Within r2SCAN+U, cubic Cu$_{3}$MgMn$_{4}$O$_{12}$ (Im$\bar{3}$, no. 204) is found to have an EFG asymmetry (Mn) of 0.00, an absolute value of the nuclear quadrupole coupling constant of manganese of 11.7 MHz, a highest Mn NQR frequency of 3.50 MHz, a principal component of the electric field gradient at the oxygen site of -8.75 ×10²¹ V/m², an EFG asymmetry (O) of 0.76 and an absolute value of the nuclear quadrupole coupling constant of oxygen of 5.42 MHz.

orthorhombic HfPt$_{2}$Zn (Pmmn, no. 59) was studied in r2SCAN meta-GGA, where its EFG asymmetry (Hf) equals 0.32, its principal component of the electric field gradient at the zinc site equals 1.43 ×10²¹ V/m² and its EFG asymmetry (Zn) equals 0.77.

Within r2SCAN meta-GGA, spinel HgCr$_{2}$S$_{4}$ is found to have an EFG asymmetry (S) of 0.00, an absolute value of the nuclear quadrupole coupling constant of sulfur of 7.84 MHz and a highest S NQR frequency of 3.92 MHz.

hexagonal Hf$_{3}$Ti$_{2}$Ir$_{3}$ (P6$_{3}$/mcm, no. 193) was studied in r2SCAN meta-GGA, where its EFG asymmetry (Hf) equals 0.96, its principal component of the electric field gradient at the titanium site equals 3.09 ×10²¹ V/m² and its EFG asymmetry (Ti) equals 0.00.